* CaEu2MoO6 (P21/c): r²SCAN electrons per atom (filled shells, O 2p) 4.9, band centre from the Fermi level (filled shells, O 2p) -4.59 eV
* YRh3H6 (R32): r²SCAN electrons per atom (filled shells, Y 4d) 1.9, band centre from the Fermi level (filled shells, Y 4d) -3.87 eV, electrons per atom (filled shells, Rh 4d) 8.4, band centre from the Fermi level (filled shells, Rh 4d) -2.40 eV, electrons per atom (filled shells, H 1s) 1.1, band centre from the Fermi level (filled shells, H 1s) -6.75 eV
* CuMg2InSe4 (Cm): r2SCAN+rVV10 electrons per atom (filled shells, Cu 3d) 9.8, band centre from the valence band top (filled shells, Cu 3d) -1.43 eV, electrons per atom (filled shells, In 5s) 1.0, band centre from the valence band top (filled shells, In 5s) -6.89 eV, electrons per atom (filled shells, In 5p) 1.6, electrons per atom (filled shells, Se 4p) 5.0
* Zr4AgIn3 (I4/mmm): r²SCAN electrons per atom (filled shells, Zr 4d) 3.1, band centre from the Fermi level (filled shells, Zr 4d) -1.53 eV, electrons per atom (filled shells, Ag 4d) 9.7, band centre from the Fermi level (filled shells, Ag 4d) -5.08 eV, electrons per atom (filled shells, In 5s) 1.1, band centre from the Fermi level (filled shells, In 5s) -6.11 eV
* LaCuP (P-6m2): r²SCAN electrons per atom (filled shells, La 5d) 2.3, band centre from the Fermi level (filled shells, La 5d) -2.68 eV, electrons per atom (filled shells, La 4f) 0.2, band centre from the Fermi level (filled shells, La 4f) -2.43 eV, electrons per atom (filled shells, Cu 3d) 9.7, band centre from the Fermi level (filled shells, Cu 3d) -3.76 eV
* Mg2HfPd9 (P4/mmm): r²SCAN electrons per atom (filled shells, Hf 5d) 2.7, band centre from the Fermi level (filled shells, Hf 5d) -3.14 eV, electrons per atom (filled shells, Pd 4d) 9.4, band centre from the Fermi level (filled shells, Pd 4d) -2.66 eV
* Ca2LaCu6 (P6/mmm): r²SCAN electrons per atom (filled shells, La 5d) 2.5, band centre from the Fermi level (filled shells, La 5d) -2.40 eV, electrons per atom (filled shells, La 4f) 0.2, band centre from the Fermi level (filled shells, La 4f) -2.01 eV, electrons per atom (filled shells, Cu 3d) 9.8, band centre from the Fermi level (filled shells, Cu 3d) -3.09 eV
* TbSb (Fm-3m): r2SCAN+rVV10 electrons per atom (filled shells, Tb 5d) 2.0, electrons per atom (filled shells, Sb 5s) 1.5, band centre from the Fermi level (filled shells, Sb 5s) -9.09 eV, electrons per atom (filled shells, Sb 5p) 3.9, band centre from the Fermi level (filled shells, Sb 5p) -2.23 eV
* Ba2Ag2In (P4/mbm): r²SCAN electrons per atom (filled shells, Ba 5p) 6.0, band centre from the Fermi level (filled shells, Ba 5p) -14.07 eV, electrons per atom (filled shells, Ag 4d) 9.9, band centre from the Fermi level (filled shells, Ag 4d) -4.98 eV, electrons per atom (filled shells, In 5s) 1.7, band centre from the Fermi level (filled shells, In 5s) -4.96 eV
* Sc2Ru5AlSi2 (P4/mbm): r²SCAN electrons per atom (filled shells, Sc 3d) 1.7, band centre from the Fermi level (filled shells, Sc 3d) -2.05 eV, electrons per atom (filled shells, Ru 4d) 7.6, band centre from the Fermi level (filled shells, Ru 4d) -2.28 eV, electrons per atom (filled shells, Al 3p) 2.1, band centre from the Fermi level (filled shells, Al 3p) -2.92 eV
* C9H13NO5 (P-1): r2SCAN+rVV10 electrons per atom (filled shells, C 2p) 2.6, band centre from the valence band top (filled shells, C 2p) -5.36 eV, electrons per atom (filled shells, H 1s) 0.7, band centre from the valence band top (filled shells, H 1s) -5.11 eV, electrons per atom (filled shells, O 2p) 4.4, band centre from the valence band top (filled shells, O 2p) -3.85 eV
* Na5LuMo4O16 (I41/a): r²SCAN electrons per atom (filled shells, O 2p) 4.8, band centre from the valence band top (filled shells, O 2p) -1.90 eV
* VPO4 (P6_3mc): r2SCAN+U electrons per atom (filled shells, V 3d) 3.0, band centre from the valence band top (filled shells, V 3d) -2.87 eV, electrons per atom (filled shells, P 3p) 1.0, band centre from the valence band top (filled shells, P 3p) -7.10 eV, electrons per atom (filled shells, O 2p) 5.1, band centre from the valence band top (filled shells, O 2p) -4.86 eV
* Co2Ge3 (C2/c): r²SCAN electrons per atom (filled shells, Co 3d) 8.0, band centre from the Fermi level (filled shells, Co 3d) -2.14 eV, electrons per atom (filled shells, Ge 4s) 1.5, band centre from the Fermi level (filled shells, Ge 4s) -8.80 eV, electrons per atom (filled shells, Ge 4p) 2.6, band centre from the Fermi level (filled shells, Ge 4p) -3.85 eV
* ThIn (Pbcm): r²SCAN electrons per atom (filled shells, Th 6d) 2.9, band centre from the Fermi level (filled shells, Th 6d) -1.57 eV, electrons per atom (filled shells, Th 5f) 0.3, band centre from the Fermi level (filled shells, Th 5f) -0.98 eV, electrons per atom (filled shells, In 5s) 1.1, band centre from the Fermi level (filled shells, In 5s) -5.38 eV
* CaEu2AsBr3 (P4/mmm): r2SCAN+rVV10 electrons per atom (filled shells, Eu 5d) 1.3, band centre from the Fermi level (filled shells, Eu 5d) -4.25 eV, electrons per atom (filled shells, Eu 4f) 6.9, band centre from the Fermi level (filled shells, Eu 4f) -0.34 eV, electrons per atom (filled shells, As 4s) 1.5, band centre from the Fermi level (filled shells, As 4s) -10.44 eV
* BaCuSb (P6_3/mmc): r2SCAN+rVV10 electrons per atom (filled shells, Ba 5p) 6.0, band centre from the Fermi level (filled shells, Ba 5p) -14.00 eV, electrons per atom (filled shells, Cu 3d) 9.8, band centre from the Fermi level (filled shells, Cu 3d) -3.03 eV, electrons per atom (filled shells, Sb 5s) 1.7, band centre from the Fermi level (filled shells, Sb 5s) -9.47 eV
* KAuO2 (Cmcm): r²SCAN electrons per atom (filled shells, K 3p) 6.0, band centre from the valence band top (filled shells, K 3p) -12.53 eV, electrons per atom (filled shells, Au 5d) 8.7, band centre from the valence band top (filled shells, Au 5d) -4.12 eV, electrons per atom (filled shells, O 2p) 5.0, band centre from the valence band top (filled shells, O 2p) -2.89 eV
* LaMg9Rh3 (C2/m): r²SCAN electrons per atom (filled shells, La 5d) 2.9, band centre from the Fermi level (filled shells, La 5d) -1.65 eV, electrons per atom (filled shells, La 4f) 0.1, band centre from the Fermi level (filled shells, La 4f) -1.42 eV, electrons per atom (filled shells, Rh 4d) 8.9, band centre from the Fermi level (filled shells, Rh 4d) -1.99 eV
* Ca4PNSe (Cmcm): r²SCAN electrons per atom (filled shells, P 3p) 5.0, band centre from the valence band top (filled shells, P 3p) -1.41 eV, electrons per atom (filled shells, N 2p) 4.9, band centre from the valence band top (filled shells, N 2p) -1.48 eV, electrons per atom (filled shells, Se 4p) 5.4, band centre from the valence band top (filled shells, Se 4p) -3.36 eV
* C5H7N3O2S (P2_1/c): r2SCAN+rVV10 electrons per atom (filled shells, C 2p) 2.4, band centre from the valence band top (filled shells, C 2p) -6.09 eV, electrons per atom (filled shells, H 1s) 0.6, band centre from the valence band top (filled shells, H 1s) -6.38 eV, electrons per atom (filled shells, O 2p) 4.7, band centre from the valence band top (filled shells, O 2p) -4.50 eV
* Ba3Pt2Sn4 (C2/m): r²SCAN electrons per atom (filled shells, Ba 5p) 6.0, band centre from the Fermi level (filled shells, Ba 5p) -13.95 eV, electrons per atom (filled shells, Pt 5d) 9.2, band centre from the Fermi level (filled shells, Pt 5d) -3.19 eV, electrons per atom (filled shells, Sn 5s) 1.6, band centre from the Fermi level (filled shells, Sn 5s) -7.30 eV
* RbHgZnCl5 (C2/c): r2SCAN+rVV10 electrons per atom (filled shells, Cl 3p) 5.7, band centre from the valence band top (filled shells, Cl 3p) -1.51 eV
* Ce3Tl5 (Cmcm): r²SCAN electrons per atom (filled shells, Ce 5d) 2.1, band centre from the Fermi level (filled shells, Ce 5d) -1.84 eV, electrons per atom (filled shells, Ce 4f) 1.2, band centre from the Fermi level (filled shells, Ce 4f) -0.47 eV, electrons per atom (filled shells, Tl 6s) 1.3, band centre from the Fermi level (filled shells, Tl 6s) -6.38 eV
* TlCaGaO4 (Cmcm): r²SCAN electrons per atom (filled shells, Tl 6s) 0.8, band centre from the valence band top (filled shells, Tl 6s) -5.00 eV, electrons per atom (filled shells, Tl 6p) 0.7, band centre from the valence band top (filled shells, Tl 6p) -2.41 eV, electrons per atom (filled shells, Ga 4s) 0.5, band centre from the valence band top (filled shells, Ga 4s) -4.75 eV
* La4GeSbN (Cmcm): r2SCAN+rVV10 electrons per atom (filled shells, N 2p) 3.8, band centre from the Fermi level (filled shells, N 2p) -3.25 eV
* La3RhPd2InSn2 (Amm2): r²SCAN electrons per atom (filled shells, Sn 5s) 1.3, band centre from the Fermi level (filled shells, Sn 5s) -7.46 eV, electrons per atom (filled shells, Sn 5p) 2.7, band centre from the Fermi level (filled shells, Sn 5p) -2.44 eV
* NbFeNiRh (Pmmm): r²SCAN electrons per atom (filled shells, Rh 4d) 8.3, band centre from the Fermi level (filled shells, Rh 4d) -3.46 eV
* HfZrMnRh (P4mm): r²SCAN electrons per atom (filled shells, Rh 4d) 8.3, band centre from the Fermi level (filled shells, Rh 4d) -3.22 eV
* Sr3Os2O9 (R-3m): r²SCAN electrons per atom (filled shells, Os 5d) 5.1, band centre from the Fermi level (filled shells, Os 5d) -5.70 eV, electrons per atom (filled shells, O 2p) 5.0, band centre from the Fermi level (filled shells, O 2p) -4.11 eV
* BaCu2Al5 (Immm): r²SCAN electrons per atom (filled shells, Ba 5p) 5.9, band centre from the Fermi level (filled shells, Ba 5p) -13.38 eV, electrons per atom (filled shells, Cu 3d) 9.7, band centre from the Fermi level (filled shells, Cu 3d) -4.09 eV, electrons per atom (filled shells, Al 3p) 2.4, band centre from the Fermi level (filled shells, Al 3p) -3.39 eV
* BaMnSn2Se4 (Cmcm): r2SCAN+rVV10 electrons per atom (filled shells, Sn 5p) 1.7, electrons per atom (filled shells, Se 4p) 4.9, band centre from the valence band top (filled shells, Se 4p) -3.34 eV